First-principles data

At the r2SCAN+rVV10 level, Rb2LiVSe4 in Fddd shows an energy above the convex hull of 0.0 meV per atom, a cohesive energy of 3.62 eV/atom and a ρ_calc of 3.77 g cm⁻³.

At the r2SCAN+rVV10 level, BaPb2CdBr8 in P2/m shows an energy above the convex hull of 81 meV per atom, a cohesive energy of 3.15 eV/atom, a ρ_calc of 5.07 g cm⁻³ and a formation energy with SOC of -1.298 eV/atom.

At the DFT-r2SCAN level, LiYAs2O7 in C2 shows an energy above the convex hull of 69 meV per atom, a cohesive energy of 4.99 eV/atom and a ρ_calc of 3.93 g cm⁻³.

According to r2SCAN+U, Ba3Cu2PuO9 in C2/m has an energy above the convex hull of 25 meV per atom, a ρ_calc of 7.37 g cm⁻³ and a formation energy with SOC of -2.353 eV/atom.

At the r2SCAN+rVV10 level, LaCeN2I in P21/m shows an energy above the convex hull of 0.0 meV per atom, a cohesive energy of 5.73 eV/atom, a ρ_calc of 5.88 g cm⁻³ and a formation energy with SOC of -1.799 eV/atom.

At the r2SCAN+U level, K4U3MoO12 in I4/mmm shows an energy above the convex hull of 76 meV per atom and a ρ_calc of 6.33 g cm⁻³.

According to DFT-r2SCAN, K2Li(SCN)3 in Pna21 has an energy above the convex hull of 59 meV per atom, a cohesive energy of 4.63 eV/atom and a ρ_calc of 1.76 g cm⁻³.

According to DFT-r2SCAN, Cs(NH3)NH2 in Pnma has an energy above the convex hull of 15 meV per atom, a cohesive energy of 3.12 eV/atom and a ρ_calc of 2.84 g cm⁻³.

At the DFT-r2SCAN level, Li3Y3TiS8 in R-3m shows an energy above the convex hull of 19 meV per atom, a cohesive energy of 5.01 eV/atom and a ρ_calc of 3.14 g cm⁻³.

At the r2SCAN+U+rVV10 level, Cs2RbMn2Br7 in I4/mmm shows an energy above the convex hull of 24 meV per atom and a ρ_calc of 4.20 g cm⁻³.

According to r2SCAN+rVV10, C9H9NO2S in P-1 has an energy above the convex hull of 246 meV per atom, a cohesive energy of 4.88 eV/atom and a ρ_calc of 1.50 g cm⁻³.

In experiments on Ca2SnS4 (orthorhombic, Pnma), the density is 2.9256 g/cm³ (calculated from X-ray cell). According to DFT-r2SCAN, Ca2SnS4 in Pbam has an energy above the convex hull of 20 meV per atom, a cohesive energy of 4.35 eV/atom, a ρ_calc of 3.39 g cm⁻³ and a formation energy with SOC of -1.594 eV/atom.

At the r2SCAN+U level, YBiFe6(BO3)8 in P2 shows an energy above the convex hull of 15 meV per atom, a ρ_calc of 4.55 g cm⁻³ and a formation energy with SOC of -2.314 eV/atom.

According to DFT-r2SCAN, FrK2PdF5 in P4/mbm has an energy above the convex hull of 0.0 meV per atom, a ρ_calc of 4.91 g cm⁻³ and a formation energy with SOC of -2.501 eV/atom.

According to DFT-r2SCAN, DyScO2Se in P21/m (remark: 4f levels left out) has an energy above the convex hull of 0.0 meV per atom and a ρ_calc of 6.18 g cm⁻³.

At the DFT-r2SCAN level, CsLiGd2O4 in Cmcm shows an energy above the convex hull of 0.0 meV per atom, a cohesive energy of 5.66 eV/atom and a ρ_calc of 6.82 g cm⁻³.